Simulation summary

Crystal; Symmetry; Method; Remark; Result
monoclinic Bi2NiSiS6; P2_1/c, monoclinic; r²SCAN+rVV10; -; heat of formation -0.52 eV per atom
Mg3La/AlN(10-10); -; r²SCAN with HSE06 band edges; this method failed its lab check; "electron Schottky barrier 2.47 eV; hole Schottky barrier 3.14 eV"